Calculated properties

Task: estimate the PBEsol result for In3P2Sb in Cm.
Answer: enthalpy of formation -0.12 eV per atom

Q: What does OFR2 give for GaNb4S8 in F-43m?
A: The enthalpy of formation is -1.13 eV per atom.

Task: estimate the r2SCAN result for Hf4SnC3 in P63/mmc.
Answer: enthalpy of formation -0.99 eV per atom

Task: estimate the r2SCAN result for BaLaCuSi3 in Fmmm.
Answer: enthalpy of formation -0.61 eV per atom

Q: What does r2SCAN give for LaCoSbO in P4/nmm?
A: The enthalpy of formation is -1.79 eV per atom.

Q: What does r2SCAN give for La2Er2Mg2InAl in P4mm?
A: The enthalpy of formation is -0.35 eV per atom.

Q: What does WC give for TiRuTe in F-43m?
A: The enthalpy of formation is -0.52 eV per atom.

Q: What does HSE06 give for ZnGaGeN3 in Pna21?
A: The enthalpy of formation is -0.35 eV per atom.